Crystal & Symmetry & Theory & Result \\
\hline
Y$_4$AuGe$_8$ & Pmm2 & r²SCAN & volume of the conventional unit cell 274.2 Å³; number of formula units Z 1 \\
InGaNSb & P3m1 & LDA & unit-cell volume (Z = 2) 157.6 Å³ \\